DFT results

According to MACE-MPA-0+D3(BJ) (machine-learned potential), Hf2 K1 La1 O6 (space group C2/m) has a volume of the conventional unit cell of 375.4 Å³ and a number of formula units Z of 2.